First-principles data

CdMgP₄Sn₂ (#82) was studied in a model fitted to full electron-phonon transport (PBEsol, on bands fitted to HSE06's, with spin-orbit coupling), where its optimal orientation-averaged p-type S²σ from a model fitted to full e-ph matrix elements equals 18 μW/(cm K²).